DFT results

hybrid DFT (HSE06) run on monoclinic GaAlO3 (C2/m), (001) surface, ending in O over Al, from the bulk band edges finished: surface electron affinity = 4.15 eV
DFT (r2SCAN) run on (110) CuCd₂InS₄ surface (I-42m), S-terminated, with 2 Cd beneath, from the bulk band edges finished: surface electron affinity = 4.77 eV
hybrid DFT (HSE06) run on (110) α-NiMoO₄ surface (C2/m), terminated by 2 O, with NiO beneath, from the bulk band edges finished: surface electron affinity = 3.43 eV
DFT (LDA) run on (001) TlAt surface (Fm-3m), thickness t = 14.0 Å finished: surface electron affinity = 3.52 eV
hybrid DFT (HSE06) run on Ruddlesden-Popper Ba2SnO4 (I4/mmm), (100) surface, ending in Ba2SnO4 over Ba2SnO4, from the bulk band edges finished: surface electron affinity = 0.91 eV
hybrid DFT (HSE06) run on CdGeN2 (I-42d), (110) surface, ending in N over CdGe, from the bulk band edges finished: surface electron affinity = 4.37 eV
hybrid DFT (HSE06) run on (010) C₁₂H₈N₄S₄Zn surface (C2/c), terminated by 2 S (out of C₂H₂S₂), with 2 C (out of C₂H₂), 2 N (out of ZnN₂), 2 S, Zn (out of ZnN₂), 2 H, 2 H (out of C₂H₂), 2 C, 2 C, 2 N, 2 C, C₂H₂ (out of C₂H₂S₂) and 2 H beneath, from the bulk band edges finished: surface electron affinity = 3.79 eV
DFT (r2SCAN) run on (100) Rb₂VCl₄Br₂ surface (I4/mmm), thickness t = 10.6 Å finished: surface electron affinity = 5.90 eV
optB86b-vdW run on (100) AcHO₂ surface (P2₁), thickness t = 12.7 Å finished: surface electron affinity = 1.79 eV
DFT (r2SCAN) run on InAlP2 (P-4m2), (100) surface, ending in InP over AlP, from the bulk band edges finished: surface electron affinity = 3.58 eV
DFT-PBEsol run on (100) YTaO₄ surface (Pmn2₁), thickness t = 5.3 Å finished: surface electron affinity = 2.92 eV
hybrid DFT (HSE06) run on (001) BaS₃ surface (P2₁2₁2), S-terminated, with S and BaS beneath, from the bulk band edges finished: surface electron affinity = 4.20 eV
r²SCAN+rVV10 run on (201) stibnite Sb₂S₃ surface (Pnma), S-terminated, with 2 Sb beneath, from the bulk band edges finished: surface electron affinity = 4.12 eV
hybrid DFT (HSE06) run on (101) Sr₃Ga₂O₆ surface (I4/mmm), GaO-terminated, with O beneath, from the bulk band edges finished: surface electron affinity = 2.62 eV
DFT (r2SCAN) run on (10-10) Na₆OTe₂ surface (P-3m1), thickness t = 5.9 Å finished: surface electron affinity = 3.44 eV
MS0 run on TaN (I41md), (110) surface, 9.2 Å film finished: surface electron affinity = 2.64 eV